First-principles data

With hybrid DFT (HSE06), we obtain for Rb2IrBrCl5 (I4mm) a calculated energy band gap of 0.93 eV. Calculations on an AlTi4N3(0001) [P6_3/mmc]/YScO3(100) [Pnma] junction with r2SCAN+rVV10 (remark: this method failed a lab check: work of separation) yield a work of separation of 2.40 J/m2. With r2SCAN+rVV10, we obtain for the (001) surface of YBr2 (I4/mmm) a workfunction of 3.68 eV. Calculations on a (112)-oriented Cu4O3 surface (I4_1/amd) (terminated by half a layer of Cu2O2, with Cu2O beneath) with DFT (r2SCAN) yield a surface energy σ of 1.07 J/m2. With r2SCAN+D3(BJ)-ATM, we obtain for a (001)-oriented Cs4RuO4 surface (I4/m) (d_slab = 11.8 Å) (remark: not the ground state) a calculated energy band gap of 0.72 eV. With r2SCAN+rVV10, we obtain for CdH10C8O12 (P-1) a convex hull distance ΔE_hull of 201 meV per atom, a cohesive energy of the solid of 4.72 eV per atom and a crystal density of 2.33 g cm⁻³. With r2SCAN+rVV10, we obtain for Si3B4O12 (C2) an atomic volume of 11.1 A^3/atom. Calculations on the FeSi(110) [P2_13]/Li3NbO4(110) [I-43m] heterojunction with r2SCAN+rVV10 with HSE06 band edges yield a valence band offset ΔE_v (positive if lower in the substrate) of 3.51 eV and a conduction band offset ΔE_c (positive if lower in the substrate) of -0.52 eV. With DFT (r2SCAN), we obtain for Na3PO3S (R3c) a conduction-band density-of-states effective mass of 0.43 m_e, an electron effective density of states (Nc) at room temperature of 7e+18 cm^-3, an energy of the next conduction band above the lowest one of 1.80 eV, a valence-band hole effective mass of 5.8 m_e, a valence band DOS mass of 17 m_e and an effective valence band density of states (300 K) of 1.7e+21 cm^-3. With TPSS, we obtain for the neutral Si vacancy (site 3 of 3) in SnGe8Si3 (Pm) (24-atom supercell, referenced to the pure elements) (remark: doubtful: it includes the strain energy of another functional's geometry) a defect formation energy of 1.83 eV. Calculations on Y7PdBr12 (R-3) with r2SCAN+rVV10 yield a magnetic moment of 0.00 Bohr magnetons per atom. Calculations on Ca4Ag2ZnGa (R-3m) with DFT (r2SCAN) yield an average net Bader charge per Ca atom of 1.32 e, an average net Bader charge per Ag atom of -1.33 e, an average net Bader charge per Zn atom of -1.09 e and an average net Bader charge per Ga atom of -1.53 e. With DFT (r2SCAN), we obtain for ScZr2Pd2 (I4/mmm) a bulk elastic modulus of 125 GPa. Calculations on HfCrGe (P-62m) with DFT (r2SCAN) yield a Fermi-level DOS including spin-orbit effects of 0.46 per eV per atom. Calculations on interstitial H in BaIn2Se4 (Fddd) (optimal growth conditions for forming the defect) with r2SCAN+rVV10 with HSE06 band edges yield a formation energy ΔE_f with the Fermi level at the center of the bandgap of 1.57 eV. With SevenNet-l3i5 (machine-learned potential), we obtain for LaYTa2O8 (Cm) (2/2 superlattice) a ΔE_f of -3.21 eV per atom.